Calculated properties

| Crystal | Space group | Functional | Result |
|---|---|---|---|
| NaLiB<sub>2</sub>N<sub>2</sub>H<sub>10</sub> | P-1 | r2SCAN shifted to the HSE06 gap | direct absorption onset at α = 1 μm⁻¹ 6.01 eV; calculated excess of the optical onset over the energy gap 0.45 eV; direct absorption onset at α = 10 μm⁻¹ 7.13 eV; direct optical absorption coefficient α at λ = 589 nm 0.00 per μm; photovoltaic efficiency limit of a 0.5 μm film from direct optical transitions 0.0 % |
| TlUO<sub>2</sub>(HSeO<sub>3</sub>)(SeO<sub>3</sub>) | P2<sub>1</sub>/c | r2SCAN shifted to the HSE06 gap | direct absorption onset at α = 1 μm⁻¹ 3.86 eV; calculated excess of the optical onset over the energy gap 0.01 eV; direct absorption onset at α = 10 μm⁻¹ 4.18 eV; direct optical absorption coefficient α at λ = 589 nm 0.00 per μm; photovoltaic efficiency limit of a 0.5 μm film from direct optical transitions 0.1 % |
| C<sub>38</sub>H<sub>24</sub>Co<sub>2</sub>N<sub>6</sub>O<sub>10</sub> | P-1 | r2SCAN+rVV10 shifted to the HSE06 gap | direct absorption onset at α = 1 μm⁻¹ 3.35 eV; calculated excess of the optical onset over the energy gap 0.02 eV; direct optical absorption coefficient α at λ = 589 nm 0.00 per μm; photovoltaic efficiency limit of a 0.5 μm film from direct optical transitions 2.0 % |
| YBS<sub>3</sub> | P2<sub>1</sub>/c | r2SCAN shifted to the HSE06 gap | direct absorption onset at α = 1 μm⁻¹ 3.01 eV; calculated excess of the optical onset over the energy gap 0.15 eV; direct absorption onset at α = 10 μm⁻¹ 3.62 eV; direct optical absorption coefficient α at λ = 589 nm 0.00 per μm; photovoltaic efficiency limit of a 0.5 μm film from direct optical transitions 4.1 % |
| Ti(SO<sub>4</sub>)<sub>2</sub> | R3 | r2SCAN shifted to the HSE06 gap | direct absorption onset at α = 1 μm⁻¹ 3.98 eV; calculated excess of the optical onset over the energy gap 0.06 eV; direct absorption onset at α = 10 μm⁻¹ 4.02 eV; direct optical absorption coefficient α at λ = 589 nm 0.00 per μm; photovoltaic efficiency limit of a 0.5 μm film from direct optical transitions 0.0 % |
| K<sub>2</sub>NaNiF<sub>6</sub> | I4/mmm | r2SCAN+U shifted to the HSE06 gap | direct absorption onset at α = 1 μm⁻¹ 3.15 eV; calculated excess of the optical onset over the energy gap 0.33 eV; direct absorption onset at α = 10 μm⁻¹ 4.79 eV; direct optical absorption coefficient α at λ = 589 nm 0.00 per μm; photovoltaic efficiency limit of a 0.5 μm film from direct optical transitions 2.9 % |
| PbZrO3 | Pbam | r2SCAN shifted to the HSE06 gap | direct absorption onset at α = 1 μm⁻¹ 3.91 eV; calculated excess of the optical onset over the energy gap 0.06 eV; direct absorption onset at α = 10 μm⁻¹ 4.67 eV; direct optical absorption coefficient α at λ = 589 nm 0.00 per μm; photovoltaic efficiency limit of a 0.5 μm film from direct optical transitions 0.1 % |
| Ba<sub>2</sub>LaBiO<sub>6</sub> | P2<sub>1</sub>/c | r2SCAN shifted to the HSE06 gap | direct absorption onset at α = 1 μm⁻¹ 3.99 eV; calculated excess of the optical onset over the energy gap 0.46 eV; direct absorption onset at α = 10 μm⁻¹ 4.30 eV; direct optical absorption coefficient α at λ = 589 nm 0.00 per μm; photovoltaic efficiency limit of a 0.5 μm film from direct optical transitions 0.0 % |
| Pb<sub>3</sub>Ga<sub>3</sub>SbSi<sub>2</sub>O<sub>14</sub> | P321 | r2SCAN shifted to the HSE06 gap | direct absorption onset at α = 1 μm⁻¹ 4.90 eV; calculated excess of the optical onset over the energy gap 0.69 eV; direct absorption onset at α = 10 μm⁻¹ 5.14 eV; direct optical absorption coefficient α at λ = 589 nm 0.00 per μm; photovoltaic efficiency limit of a 0.5 μm film from direct optical transitions 0.0 % |
| NaMnInCl<sub>4</sub> | P2<sub>1</sub>/m | r2SCAN+U+rVV10 shifted to the HSE06 gap | direct absorption onset at α = 1 μm⁻¹ 4.49 eV; calculated excess of the optical onset over the energy gap 0.27 eV; direct absorption onset at α = 10 μm⁻¹ 4.57 eV; direct optical absorption coefficient α at λ = 589 nm 0.00 per μm; photovoltaic efficiency limit of a 0.5 μm film from direct optical transitions 0.0 % |
| C5H6AgClN2O4 | P-1 | r2SCAN+rVV10 shifted to the HSE06 gap | direct absorption onset at α = 1 μm⁻¹ 4.10 eV; calculated excess of the optical onset over the energy gap 0.03 eV; direct absorption onset at α = 10 μm⁻¹ 4.40 eV; direct optical absorption coefficient α at λ = 589 nm 0.00 per μm; photovoltaic efficiency limit of a 0.5 μm film from direct optical transitions 0.0 % |
| K<sub>2</sub>BiHCl<sub>6</sub> | P1 | r2SCAN+rVV10 shifted to the HSE06 gap | direct absorption onset at α = 1 μm⁻¹ 4.87 eV; calculated excess of the optical onset over the energy gap 0.02 eV; direct absorption onset at α = 10 μm⁻¹ 5.01 eV; direct optical absorption coefficient α at λ = 589 nm 0.00 per μm; photovoltaic efficiency limit of a 0.5 μm film from direct optical transitions 0.0 % |
| Na<sub>2</sub>BiAcF<sub>8</sub> | Pmmm | r2SCAN shifted to the HSE06 gap | direct absorption onset at α = 1 μm⁻¹ 6.75 eV; calculated excess of the optical onset over the energy gap 0.57 eV; direct absorption onset at α = 10 μm⁻¹ 6.98 eV; direct optical absorption coefficient α at λ = 589 nm 0.00 per μm; photovoltaic efficiency limit of a 0.5 μm film from direct optical transitions 0.0 % |
| NaYVO<sub>4</sub>F | C2/m | r2SCAN shifted to the HSE06 gap | direct absorption onset at α = 1 μm⁻¹ 5.22 eV; calculated excess of the optical onset over the energy gap 0.05 eV; direct absorption onset at α = 10 μm⁻¹ 5.46 eV; direct optical absorption coefficient α at λ = 589 nm 0.00 per μm; photovoltaic efficiency limit of a 0.5 μm film from direct optical transitions 0.0 % |
| C12H10Cl2N2S2 | Cc | r2SCAN+rVV10 shifted to the HSE06 gap | direct absorption onset at α = 1 μm⁻¹ 3.41 eV; calculated excess of the optical onset over the energy gap 0.02 eV; direct absorption onset at α = 10 μm⁻¹ 3.45 eV; direct optical absorption coefficient α at λ = 589 nm 0.00 per μm; photovoltaic efficiency limit of a 0.5 μm film from direct optical transitions 1.4 % |
| Rb<sub>2</sub>FeBr<sub>4</sub> | P-1 | r2SCAN+U+rVV10 shifted to the HSE06 gap | direct absorption onset at α = 1 μm⁻¹ 3.82 eV; calculated excess of the optical onset over the energy gap 0.24 eV; direct absorption onset at α = 10 μm⁻¹ 4.90 eV; direct optical absorption coefficient α at λ = 589 nm 0.00 per μm; photovoltaic efficiency limit of a 0.5 μm film from direct optical transitions 0.3 % |